formula; symmetry; method; result
tetragonal CaMgIn2Al; #119; MACE-MPA-0 (machine-learned potential); "unit cell volume 257.8 Å³; number of formula units Z 2"
orthorhombic Ti2VMoN2; #44; PBEsol; "unit cell volume 140.2 Å³; number of atoms in the cell 12"
HfPt2Se6; P-3m1; rev-vdW-DF2; "unit cell volume 201.1 Å³; number of atoms in the cell 9"
BaCuB2O5; C2; r2SCAN+U; "unit cell volume (Z = 2) 236.7 Å³; volume per atom 13.15 Å³"
triclinic C9H11ClN2O; #2; PET-OMAD-S+D3(BJ) (machine-learned potential); unit cell volume (48 atoms) 455.2 Å³
tetragonal LaSnC; #129; MS2; unit cell volume (Z = 2) 140.1 Å³
trigonal InBN2; #156; LDA; "unit cell volume 40.92 Å³; number of atoms in the cell 4; volume per atom 10.23 Å³"
Sc2GaAlS6; R3; PBEsol; unit cell volume (hexagonal axes, 30 atoms) 577.3 Å³
trigonal PtTe5; #164; r²SCAN; unit cell volume (Z = 1) 187.6 Å³
D03 Fe3Ga; #225; revPBE; "unit cell volume 196.5 Å³; number of atoms in the cell 16"
rhombohedral Zn3AlAsS3; #160; r²SCAN; "unit cell volume (hexagonal axes) 490.6 Å³; number of formula units Z 3"
orthorhombic AgHg2InSe4; #40; PET-OMat-S (machine-learned potential); unit cell volume (32 atoms) 956.4 Å³
Zr7Re(P2O7)8; P-1; PBE0; "unit cell volume 1187 Å³; number of atoms in the cell 80"
orthorhombic SbAsO4; #62; HSE06; "unit cell volume 397.4 Å³; number of formula units Z 4; volume per atom 16.56 Å³"
hexagonal MoP; -; PBE; "unit cell volume (2 atoms) 29.09 Å³; volume per atom 14.54 Å³"
FeSb2O4; P42/mbc; rVV10; unit cell volume (28 atoms) 443.5 Å³